DFT results

Task: estimate the r2SCAN with HSE06 band edges result for a nitrogen substitutional on sulfur in Mg₆SeS₅ (C2/m, #12) (Wyckoff position 4g (0, 0.33, 0), chemical potential limit giving the lowest defect formation energy).
Answer: defect formation energy at the valence band maximum (q = +1) 2.20 eV, defect formation energy at the valence band maximum (q = 0) 2.28 eV and defect formation energy at the valence band maximum (q = -1) 2.78 eV

Task: estimate the r2SCAN meta-GGA result for SrAu₂Si₂ (I4/mmm, #139).
Answer: bare plasma frequency ωpl 5.68 eV, rms electron group velocity at EF 9.05 ×10⁵ m/s, λ × ρ0 14.3 ×10⁻¹⁶ Ω m², smallest principal plasma frequency 5.45 eV, maximum plasma frequency 6.11 eV and ρλ product along the best axis 12.5 ×10⁻¹⁶ Ω m²

Task: estimate the r2SCAN+U result for yavapaiite (ferric potassium sulfate).
Answer: nearest-neighbour bond length d(S–O) 1.45 Å, nearest-neighbour bond length d(Fe–O) 1.97 Å and nearest-neighbour bond length d(K–O) 2.83 Å

Task: estimate the HSE06 hybrid DFT result for Na₂MnCl₄ (Pbam, #55).
Answer: high-frequency relative permittivity 2.72, index of refraction (n) 1.65, optical birefringence 0.041, sub-gap reflectivity R 0.060 and electronic polarisability 13.8 Å³ per formula unit

Task: estimate the r2SCAN meta-GGA result for BaCuSi₂P₃ (P2₁/m, #11).
Answer: one-dimensional root-mean-square displacement of silicon at 0 K 5.0 pm, one-dimensional root-mean-square displacement of silicon at 300 K 9.2 pm, one-dimensional root-mean-square displacement of phosphorus at 0 K 5.2 pm, one-dimensional root-mean-square displacement of phosphorus at 300 K 9.8 pm, one-dimensional root-mean-square displacement of copper at 0 K 5.4 pm and one-dimensional root-mean-square displacement of copper at 300 K 13.4 pm

Q: What does RPA@r2SCAN give for Sr2MoRhO6 (R-3)?
A: The ΔEf is -2.27 eV/atom.

Q: What does r2SCAN+rVV10 give for SiAsTe₃ (R-3, #148)?
A: The D_calc is 5.43 g/cc, the formation energy ΔEcp relative to the most competing phases is 2 meV atom⁻¹ and the cohesive energy Ec is 3.13 eV/atom.

Task: estimate the PBE0 result for a vacancy of O next to interstitial H in InGaZnO4 (P2/m) (an ordered alloy) (remark: v_O–H_i(+3) may not be converged).
Answer: binding energy Eb for Vac_O•• + Hᵢ• ⇌ (Vac_O-Hᵢ)••• (isolated defects minus complex) -0.32 eV

Task: estimate the r2SCAN meta-GGA result for PdRhIrO₆ (P-31c, #163).
Answer: magnetic polarization J 0.24 T and spin polarisation P(EF) -86 %

Q: What does r2SCAN meta-GGA give for Ca₃RhGe₃ (Cmcm, #63)?
A: The bare plasma frequency ωpl is 2.68 eV, the rms electron group velocity at EF is 3.55 ×10⁵ m/s, the λ × ρ0 is 25.9 ×10⁻¹⁶ Ω m², the smallest principal plasma frequency is 1.33 eV, the maximum plasma frequency is 3.80 eV and the ρλ product along the best axis is 12.9 ×10⁻¹⁶ Ω m².

Task: estimate the r2SCAN meta-GGA result for Y₄Ni₄In (C2/m, #12).
Answer: atomic volume 20.1 Å^3/atom

Task: estimate the r2SCAN meta-GGA result for RbLi₂BN₂ (I4/mmm, #139).
Answer: basal-plane hole effective mass 3.0 mₑ and hole mass parallel to the c-axis 0.64 mₑ

Q: What does r2SCAN meta-GGA give for CdZnS₂ (I-42d, #122)?
A: The average on-site IFC (Cd) is 98 N/m, the average on-site IFC (Zn) is 105 N/m and the average on-site IFC (S) is 140 N/m.

Q: What does r2SCAN meta-GGA give for La₅N₄F (011) (Immm, #71) (half a layer of F termination above La)?
A: The surface energy per unit area is 0.67 J m-2.

Q: What does r2SCAN+rVV10 with HSE06 band edges give for the rhenium(10-10)/1L germanium selenide junction (remark: the sheet didn't stay whole; this method failed a lab check: a barrier's change between two contacts, against spectra)?
A: The n-type barrier height is 0.687 eV and the p-type barrier height is 1.184 eV.

Task: estimate the r2SCAN meta-GGA result for orthorhombic perovskite HoGaO₃ (600 K).
Answer: lattice thermal conductivity κL 3.5 W m-1 K-1, phonon thermal conductivity of the isotopically pure crystal 3.5 W m-1 K-1, phonon thermal conductivity for a grain size of 100 nm 2.8 W m-1 K-1, lattice thermal diffusivity (D_lat) 0.98 mm²/s, isochoric heat capacity per unit volume 3.57 MJ/(m³ K) and heat-capacity-weighted anharmonic phonon linewidth as a percentage of frequency 5.0

Q: What does PET-OMat-S (machine-learned potential) give for BaMg₂O₃ (Immm, #71) (under biaxial strain of +0.8% in the (100) plane)?
A: The E_strained − E_unstrained is 0.890 meV atom⁻¹ and the half-trace of the in-plane stress tensor (compression negative) is 1.288 GPa.

Q: What does TM give for RhPt₂Al₄ (0001) (R-3m, #166) (13.7 Å slab)?
A: The E_vac − EF is 4.23 eV.

Task: estimate the r2SCAN+U result for LaMgMnSnO6 (Pc).
Answer: energy above the convex hull 127 meV atom⁻¹, D_calc 6.00 g/cc and formation energy with SOC -2.593 eV/atom

Task: estimate the r2SCAN meta-GGA result for La₄NiZr₂N₇ (Immm, #71).
Answer: ΔEf -1.45 eV/atom

Q: What does r2SCAN+U give for ferric fluoride (C2/m, #12)?
A: The magnetic moment per atom is 0.00 μ_B/atom.

Task: estimate the r2SCAN meta-GGA result for LiSbO3 (Pnna).
Answer: D_calc 5.42 g/cc, formation energy ΔEcp relative to the most competing phases -51 meV atom⁻¹ and cohesive energy Ec 4.38 eV/atom

Q: What does r2SCAN meta-GGA give for Cr₃SnN (P-4m2, #115)?
A: The DOS(EF) (with SOC) is 0.55 per eV per atom.

Q: What does r2SCAN meta-GGA give for CoNi₉Sb₂ (P4/mmm, #123)?
A: The magnetic moment per atom is 0.33 μ_B/atom.

Q: What does HSE06 hybrid DFT give for CrV₃Se₈ (R-3m, #166)?
A: The theoretical energy gap is 0.00 eV.

Q: What does vdW-DF give for CuAgSc2S3Te (Cm)?
A: The theoretical min. direct gap is 1.185 eV.

Q: What does r2SCAN meta-GGA give for RbFeRhAs2 (I-4m2)?
A: The ΔEf is -0.50 eV/atom.

Task: estimate the r2SCAN meta-GGA result for antifluorite dipotassium monoxide.
Answer: D_calc 2.43 g/cc, formation energy ΔEcp relative to the most competing phases -194 meV atom⁻¹ and cohesive energy Ec 2.68 eV/atom
In the lab, it shows a density of 2.3 g/cm³ (298 K) and a cohesive energy of 185 kcal/mol (298 K).

Q: What does DFT (PBEsol) give for CsInBr₃ (Imm2, #44) (under biaxial strain of -1.5% in the (001) plane)?
A: The atomic volume is 42.3 Å^3/atom.

Task: estimate the DFT (PBEsol) result for Ga₅P₂AsSb₂ (I-4m2, #119).
Answer: G_Hill 39.52 GPa, E_VRH 98.84 GPa, stiffness matrix element C11 127.5 GPa, stiffness matrix element C12 23.67 GPa and stiffness matrix element C13 47.25 GPa

Q: What does r2SCAN+rVV10 give for Cs₂Ga₂As₂O (C2/m, #12)?
A: The electron effective mass along b is 0.13 mₑ, the effective electron mass at 7° to the a direction is 0.57 mₑ and the conduction-band effective mass at 7° from the normal to the (001) plane is 5.2 mₑ.

Task: estimate the r2SCAN meta-GGA result for Sr₂GaAl₃ (Pmm2, #25).
Answer: atomic volume 27.6 Å^3/atom